## SmFe2Ge2 [I4/mmm]
r2SCAN results
Fe-site V$_{zz}$: -0.53 ×10²¹ V/m²
asymmetry parameter of the electric field gradient at Fe: 0.00
Ge-site V$_{zz}$: 7.44 ×10²¹ V/m²
asymmetry parameter of the electric field gradient at Ge: 0.00
absolute value of eQV_zz/h at the germanium nucleus: 35.3 MHz
highest pure quadrupole resonance frequency of germanium: 5.88 MHz

## rhombohedral PbMo$_{3}$Nb$_{3}$Ge [R3, no. 146], +2% [0001] uniaxial strain
PET-OMat-S (machine-learned potential) results
total energy per atom referenced to zero strain: 3.679 meV per atom
uniaxial stress σ (positive in tension): 3.470 GPa

## Sr2NiIr3Sb4 [P-4m2]
r2SCAN results
Sr-site V$_{zz}$: -1.51 ×10²¹ V/m²
asymmetry parameter of the electric field gradient at Sr: 0.95
absolute value of eQV_zz/h at the strontium nucleus: 11.2 MHz
highest pure quadrupole resonance frequency of strontium: 1.72 MHz
Ni-site V$_{zz}$: 0.40 ×10²¹ V/m²
asymmetry parameter of the electric field gradient at Ni: 0.00

## Cd5S2Te3 [I-4m2]
PBEsol results
lowest zone-center optical phonon frequency (negative if imaginary): 28.70 cm⁻¹
average κ$_{L}$ at 300 K: 3.327 W m⁻¹ K⁻¹
κ$_{L}$ (⊥ c, 300 K): 3.768 W m⁻¹ K⁻¹
κ$_{l}$,avg (300 K, no isotope scattering): 3.369 W m⁻¹ K⁻¹

## SrCa3Sn2 [Pmc21], electrons
r2SCAN + SOC results
remark: The undoped crystal's own electrons and holes change the coefficient by 10 μV/K or more up to 10¹⁸ per cm³ at 600 K and up to 10¹⁹ at 900 K, and the second set's often at heavier doping and lower temperature too. Those values hang on the gap, and on giving electrons and holes the same relaxation time. r2SCAN usually makes a gap too narrow. HSE06 gives these bands a gap of 0.57 eV
peak thermoelectric power factor per relaxation time at 300 K for a thermopower magnitude of 100 μV/K or more: 6.7 ×10¹⁰ W/(m K² s)

## monoclinic ZnPd$_{8}$V$_{2}$ [C2/m, no. 12]
r2SCAN results
V-site V$_{zz}$: 1.14 ×10²¹ V/m²
asymmetry parameter of the electric field gradient at V: 0.97
absolute value of eQV_zz/h at the vanadium nucleus: 1.44 MHz
highest pure quadrupole resonance frequency of vanadium: 0.277 MHz
Zn-site V$_{zz}$: -1.88 ×10²¹ V/m²
asymmetry parameter of the electric field gradient at Zn: 0.01

## tetragonal EuFr$_{2}$Cl$_{4}$ [I4/mmm, no. 139]
r2SCAN+rVV10 results
effective mass of conduction electrons within the a–b plane: 0.39 m_e
electron effective mass along the c axis: 0.42 m_e

## α-germanium(II) sulfide, carriers: electrons
HSE06 results
smallest principal electron effective mass (HSE06): 0.10 m_e
m$_{e}$* (HSE06, heaviest direction): 0.75 m_e
assured HSE06 electron DOS effective mass: 0.20 m_e
n-type Fermi surface complexity factor N$_{v}$*K* from HSE06: 1.5
assured electron Fermi-surface complexity factor N$_{v}$*K* at the HSE06 level: 1.5
minimum vertical separation between the two lowest conduction bands near the CBM (HSE06): 1.29 eV

## orthorhombic Cu$_{7}$Ag [Cmmm, no. 65]
BLYP results
D(E) averaged from about 0.4 eV below to about 0.4 eV above E$_{F}$: 0.276 states/eV per atom

## cubic PbFeF$_{6}$ [Fm$\bar{3}$m, no. 225]
PET-OMat-S (machine-learned potential) results
remark: without LO-TO splitting
highest-frequency Γ mode without LO–TO splitting: 465 cm⁻¹

## Ti2SnO6 [P-31m]
r2SCAN+U results
magnetic moment per atom: 0.00 μ_B/atom

## monoclinic Sn4TeSeS2 [P2/m]
r2SCAN+rVV10 results
Fermi-level density of states g(E$_{F}$) in the presence of SOC: 0.02 per eV per atom

## 4H-carborundum [P6$_{3}$mc, no. 186], vacancy–boron defect pair (V$_{\mathrm{C}}$–B$_{\mathrm{Si}}$)
r2SCAN results
(+/0) charge transition level above the VBM: 1.73 eV
(0/-) charge transition level above the VBM: 2.30 eV

## Ba2MnScSe5 [Cmc21]
r2SCAN+rVV10 results
calculated E$_{g}$: 0.00 eV

## Sc4Ru7As6 [Im-3m]
r2SCAN results
magnetic moment per atom: 0.03 μ_B/atom

## NiGe(001) (Pnma)/CdTe(100) (F$\bar{4}$3m) interface
r2SCAN+rVV10 results
remark: this method failed a lab check: work of separation
work of separation: 1.13 J/m^2